## Mn2FeSi6 [P4/mmm], double counting: fixed, bands: r2scan, kelvin: 600, wavelength: 5000
r2SCAN+DMFT at 600 K with a fixed double counting results
energy gap of the paramagnetic phase in the DMFT optical-response calculation: 0.0 eV
reflectivity at 5000 nm (DMFT): 84 %
α(5000 nm) from DMFT: 23.0 per μm
DMFT optical conductivity integrated up to 0.5 eV, normalized to the band-structure value: 80 %
flat-surface solar absorptivity calculated by DMFT: 57 %
visible light transmittance of a 10 nm metal film (DMFT): 32 %